Calculated properties

Ni15PtAl4 (P4/mmm) by r²SCAN → elastic stiffness C11 281 GPa, elastic stiffness C12 166 GPa, elastic stiffness C13 167 GPa, elastic stiffness C33 281 GPa, elastic stiffness C44 140 GPa, elastic stiffness C66 146 GPa
monoclinic Ga$_{4}$GeO$_{8}$(20$\bar{1}$)/hexagonal tungsten diselenide (0001) by r2SCAN+rVV10 with HSE06 band edges → valence band offset E$_{v}$(Ga$_{4}$GeO$_{8}$) − E$_{v}$(WSe$_{2}$) -4.45 eV, conduction band offset E$_{c}$(Ga$_{4}$GeO$_{8}$) − E$_{c}$(WSe$_{2}$) -1.62 eV
ZnBeTe2 (Cm) by r2SCAN+rVV10 → elastic stiffness C46 7.6 GPa
rhombohedral Lu$_{6}$MgPt$_{7}$ (R$\bar{3}$, no. 148), (3$\bar{2}$$\bar{1}$2) surface plane by r²SCAN → specific surface energy 1.24 J m-2
tetragonal CeScO$_{2}$Se (P4mm, no. 99) by HSE → calculated band-gap energy 3.21 eV
orthorhombic MgNb$_{2}$O$_{6}$ (Pbcn, no. 60) by r²SCAN → rms displacement of Mg along the a axis at 298 K 0.076 Å, r.m.s. amplitude of vibration of magnesium parallel to the b axis at 298 K 0.079 Å, u$_{rms}$ of Mg along c at 298 K 0.072 Å, rms displacement of Nb along the a axis at 298 K 0.062 Å, r.m.s. amplitude of vibration of niobium parallel to the b axis at 298 K 0.062 Å, u$_{rms}$ of Nb along c at 298 K 0.059 Å
monoclinic La$_{2}$ZnPdO$_{6}$ (P2$_{1}$/c, no. 14), antisite Pd on the La sublattice (Pd$_\text{La}$) by r2SCAN with HSE06 band edges → (1+/0) donor level above the valence band 1.33 eV, (1+/0) donor level below the conduction band 1.61 eV, (0/1-) acceptor level above the valence band 1.75 eV, (0/1-) acceptor level below the conduction band 1.19 eV
cubic Ta$_{4}$CN$_{3}$ (Pm$\bar{3}$m, no. 221), (310) surface plane by r²SCAN (remark: perhaps lowered by a distortion) → specific surface energy 1.65 J m-2